Calculated properties

barium titanium iridium oxide (Ba4TiIr2O10) [Cmc2_1, no. 36]; r²SCAN; average partial charge on barium by Bader partitioning: 1.60 e; average partial charge on titanium by Bader partitioning: 2.23 e; average partial charge on iridium by Bader partitioning: 1.63 e; average partial charge on oxygen by Bader partitioning: -1.19 e